Simulation summary

| formula | space group | case | theory | remark | result |
|---|---|---|---|---|---|
| non-crystalline silver-antimony-tellurium-selenium (23 at.% Ag, 23 at.% Sb, 27 at.% Te and 27 at.% Se) | - | - | r2SCAN+rVV10 | a learned potential made the glass; its conductivities tend to be high | Cahill-Pohl minimum thermal conductivity at 300 K 0.30 W/(m K); Cahill-Pohl minimum thermal conductivity at high temperature 0.30 W/(m K); longitudinal speed of sound 2.52 km/s; transverse speed of sound 1.27 km/s |
| SnNb2Si(PO4)6 | No. 146 | - | r2SCANh | - | calculated least direct gap 4.70 eV; calculated band gap with spin-orbit coupling 4.67 eV; density 3.35 g/cm³; energy above competing phases -6 meV/atom |
| CaBiO3 | No. 146 | - | r2SCAN shifted to the HSE06 gap | - | onset of direct absorption at 1 per μm 3.02 eV; calculated onset above band gap 0.20 eV; onset of direct absorption at 10 per μm 3.02 eV; direct absorption at 589 nm 0.00 per μm; efficiency of an ideal solar cell 0.5 μm thick by direct absorption 2.1 % |
| NbNi5Zn2 | No. 139 | - | r2SCAN | - | quadrupole coupling size (Zn) 5.83 MHz; highest NQR line (Zn) 1.75 MHz |
| SrMnTeO6 | No. 149 | T = 600 K | r2SCAN+U | - | lattice thermal conductivity (a) 6.0 W/(m K); lattice thermal conductivity (b) 6.0 W/(m K); lattice thermal conductivity (c) 2.8 W/(m K) |
| Na2Ni2CoO6 | No. 12 | - | r2SCAN+U | - | volume 10.4 Å³ per atom |
| zinc selenate | No. 63 | - | r2SCAN | - | strongest infrared line 765 cm-1; strongest infrared line's intensity 788 km/mol; total infrared intensity 2907 km/mol; highest polar longitudinal frequency 952 cm-1 |
| RbLiHfF6 | P-31c | - | r2SCAN | - | electrons per atom (filled shells, Rb 4p) 6.0; band centre from the valence band top (filled shells, Rb 4p) -5.83 eV; electrons per atom (filled shells, Hf 5d) 1.5; band centre from the valence band top (filled shells, Hf 5d) -1.98 eV; electrons per atom (filled shells, F 2p) 5.6; band centre from the valence band top (filled shells, F 2p) -0.93 eV |
| Ga2AsP(100) (P-4m2) [zincblende (110)] covered by LaBi(100) (Fm-3m) | - | - | r2SCAN+rVV10 | this method failed a lab check: work of separation | work of separation 0.72 J/m² |
| HgP2 | No. 33 | T = 300 K | r2SCAN | - | median speed (heat carriers) 1.8 km/s |
| C16H20MnN6O8 | No. 2 | - | r2SCAN+rVV10 | - | mean Bader charge (Mn) 1.55 e; mean Bader charge (C) 0.48 e; mean Bader charge (O) -1.27 e; mean Bader charge (N) -1.01 e; mean Bader charge (H) 0.35 e |
| antifluorite K2PtCl6 | Fm-3m | interstitial K | r2SCAN+rVV10 with HSE06 band edges | further charges may be stable | transition level above valence band (+1/0) 2.21 eV; transition level below conduction band (+1/0) 0.86 eV |
| Cmcm SrSn(010) on R3m Sb2TeSe2(0001) | - | - | r2SCAN+rVV10 | - | shortest distance across 3.22 Å |
| K4Li4SeS3 | No. 107 | - | PBEsol | doubtful | hole mass (harmonic mean over directions) 1.063 m_e |
| La2Nb2N5 | No. 12 | - | r2SCAN | - | permittivity at 633 nm (ε1) 7.9; permittivity at 633 nm (ε2) 3.4 |
| AlBAs2 | No. 160 | at 5 gigapascals | CHGNet 0.3.0 (machine-learned potential) | - | lowest optical phonon at the zone centre (negative if imaginary) 47.69 cm⁻¹ |
| K2AgAuF6 | No. 139 | - | r2SCAN + SOC | - | r2SCAN gap with the coupling 0.32 eV |
| TaV2N | No. 12 | - | r2SCAN | - | lattice constant a 7.961 Å; lattice constant b 4.396 Å; lattice constant c 2.836 Å; density 9.992 g/cm³; mean distance to the nearest neighbour 2.012 Å; β of the conventional cell 96.34 ° |
| Os2MnAl | No. 225 | - | r2SCAN | - | permittivity at 633 nm (ε1) 16; permittivity at 633 nm (ε2) 31 |
| Sc2NiGe | No. 11 | - | G0W0 from r2SCAN | - | lifetime of electrons at 2 eV by G0W0 5.27 fs; inelastic mean free path of electrons at 2 eV by G0W0 1.3 nm; inelastic mean free path of electrons at 5 eV by G0W0 0.3 nm; lifetime of holes at 2 eV by G0W0 6.2 fs; inelastic mean free path of holes at 2 eV by G0W0 0.6 nm |
| cubic perovskite BaNpO3 | - | - | r2SCAN+U | - | magnetic moment 0.00 μB per atom |
| Cu2CrSe4 | - | nanosheet | r2SCAN | - | electron affinity 4.86 eV |
| CaRh2B2 | Fddd | - | r2SCAN | metallic, and in good metals electrons carry most of the heat | electronic thermal conductivity by Wiedemann Franz at 300 K 19 W/(m K); bulk over shear modulus 2.83; longitudinal sound speed 6.21 km/s; transverse sound speed 3.04 km/s; mean sound speed 3.42 km/s; Debye temperature 419 K; minimum lattice thermal conductivity 1.2 W/(m K) |
| FeCuSi | No. 63 | at 8 gigapascals | HISS | - | calculated band gap 0.00 eV |